Computed values

Al2ThC2 (P-3m1, trigonal), wavelength: 633, thickness: 10
functional: r2SCAN meta-GGA
CIE 1976 colour parameter b*: -3
CIE 1976 a,b chroma: 6
integrated solar absorptance A_sol of an optically flat surface: 51 %
daylight transmittance at a film thickness of 10 nm: 37 %
spectral bandwidth of optical hyperbolicity: 0.75 eV
reflectance contrast between polarisations at 633 nm: 13 points

LiInI (P-1), wavelength: 570, thickness: 10
functional: r²SCAN+rVV10
CIE 1976 colour parameter b*: 1
CIE 1976 a,b chroma: 3
integrated solar absorptance A_sol of an optically flat surface: 40 %
daylight transmittance at a film thickness of 10 nm: 67 %
spectral bandwidth of optical hyperbolicity: 2.91 eV
reflectance contrast between polarisations at 570 nm: 42 points

BiIn3Li (P4mm, tetragonal), wavelength: 532, thickness: 10
functional: r²SCAN+rVV10
CIE 1976 colour parameter b*: 1
CIE 1976 a,b chroma: 1
integrated solar absorptance A_sol of an optically flat surface: 11 %
daylight transmittance at a film thickness of 10 nm: 20 %
spectral bandwidth of optical hyperbolicity: 0.00 eV
reflectance contrast between polarisations at 532 nm: 6 points

LiCaCd (Pnma), wavelength: 350, thickness: 10
functional: DFT (PBEsol)
CIE 1976 colour parameter b*: 3
CIE 1976 a,b chroma: 3
integrated solar absorptance A_sol of an optically flat surface: 21 %
daylight transmittance at a film thickness of 10 nm: 52 %
spectral bandwidth of optical hyperbolicity: 0.00 eV
reflectance contrast between polarisations at 350 nm: 14 points

SnZn2Au2 (I4/mmm, tetragonal), wavelength: 633, thickness: 10
functional: DFT (PBEsol)
CIE 1976 colour parameter b*: 1
CIE 1976 a,b chroma: 1
integrated solar absorptance A_sol of an optically flat surface: 23 %
daylight transmittance at a film thickness of 10 nm: 19 %
spectral bandwidth of optical hyperbolicity: 0.00 eV
reflectance contrast between polarisations at 633 nm: 16 points

Pt2Li5 (P4/mbm, tetragonal), wavelength: 633, thickness: 10
functional: r²SCAN+rVV10
CIE 1976 colour parameter b*: -11
CIE 1976 a,b chroma: 11
integrated solar absorptance A_sol of an optically flat surface: 39 %
daylight transmittance at a film thickness of 10 nm: 52 %
spectral bandwidth of optical hyperbolicity: 0.24 eV
reflectance contrast between polarisations at 633 nm: 37 points

PbTl2Sc6Y3C3 (P4/mmm, tetragonal), wavelength: 633, thickness: 10
functional: r2SCAN meta-GGA
CIE 1976 colour parameter b*: 0.00
CIE 1976 a,b chroma: 1
integrated solar absorptance A_sol of an optically flat surface: 52 %
daylight transmittance at a film thickness of 10 nm: 23 %
spectral bandwidth of optical hyperbolicity: 0.00 eV
reflectance contrast between polarisations at 633 nm: 9 points

MgPdSn (F-43m), wavelength: 633, thickness: 10
functional: DFT (PBEsol)
CIE 1976 colour parameter b*: 57
CIE 1976 a,b chroma: 57
integrated solar absorptance A_sol of an optically flat surface: 23 %
daylight transmission through a film of thickness 10 nm: 72 %
spectral bandwidth of optical hyperbolicity: 0.00 eV

Nb8HfC8 (P-31m, trigonal), wavelength: 633, thickness: 10
functional: DFT (PBEsol)
CIE 1976 colour parameter b*: 10
CIE 1976 a,b chroma: 11
integrated solar absorptance A_sol of an optically flat surface: 40 %
daylight transmittance at a film thickness of 10 nm: 26 %
spectral bandwidth of optical hyperbolicity: 0.00 eV
reflectance contrast between polarisations at 633 nm: 1 points

Li2Sb (Pmmn, orthorhombic), wavelength: 555, thickness: 10
functional: DFT (PBEsol)
CIE 1976 colour parameter b*: -3
CIE 1976 a,b chroma: 9
integrated solar absorptance A_sol of an optically flat surface: 53 %
spectral bandwidth of optical hyperbolicity: 1.74 eV
reflectance contrast between polarisations at 555 nm: 15 points

BiSnPo (P4/nmm, tetragonal), wavelength: 250, thickness: 10
functional: r2SCAN meta-GGA
CIE 1976 colour parameter b*: -1
CIE 1976 a,b chroma: 1
integrated solar absorptance A_sol of an optically flat surface: 15 %
daylight transmittance at a film thickness of 10 nm: 19 %
spectral bandwidth of optical hyperbolicity: 0.00 eV
reflectance contrast between polarisations at 250 nm: 13 points

ZrSiTe (P4/nmm, tetragonal), wavelength: 633, thickness: 10
functional: DFT (PBEsol)
CIE 1976 colour parameter b*: -2
CIE 1976 a,b chroma: 2
integrated solar absorptance A_sol of an optically flat surface: 49 %
daylight transmittance at a film thickness of 10 nm: 24 %
spectral bandwidth of optical hyperbolicity: 0.00 eV
reflectance contrast between polarisations at 633 nm: 5 points

Zr2Hf2CN3 (R-3m, rhombohedral), wavelength: 800, thickness: 10
functional: DFT (PBEsol)
CIE 1976 colour parameter b*: 43
CIE 1976 a,b chroma: 43
integrated solar absorptance A_sol of an optically flat surface: 26 %
daylight transmittance at a film thickness of 10 nm: 69 %
spectral bandwidth of optical hyperbolicity: 0.00 eV
reflectance contrast between polarisations at 800 nm: 3 points

Mo3KSe3 (P63/m, hexagonal), wavelength: 633, thickness: 10
functional: r²SCAN+rVV10
CIE 1976 colour parameter b*: -4
CIE 1976 a,b chroma: 4
integrated solar absorptance A_sol of an optically flat surface: 64 %
daylight transmittance at a film thickness of 10 nm: 37 %
spectral bandwidth of optical hyperbolicity: 0.44 eV
reflectance contrast between polarisations at 633 nm: 12 points

Ti3O4F2 (P4/mmm, tetragonal), wavelength: 633, thickness: 10
functional: DFT (PBEsol)
CIE 1976 colour parameter b*: 32
CIE 1976 a,b chroma: 47
integrated solar absorptance A_sol of an optically flat surface: 50 %
daylight transmittance at a film thickness of 10 nm: 89 %
spectral bandwidth of optical hyperbolicity: 0.68 eV
reflectance contrast between polarisations at 633 nm: 47 points

HgSr2Na2 (I4/mmm, tetragonal), wavelength: 633, thickness: 10
functional: DFT (PBEsol)
CIE 1976 colour parameter b*: 7
CIE 1976 a,b chroma: 8
integrated solar absorptance A_sol of an optically flat surface: 27 %
daylight transmittance at a film thickness of 10 nm: 62 %
spectral bandwidth of optical hyperbolicity: 0.00 eV
reflectance contrast between polarisations at 633 nm: 3 points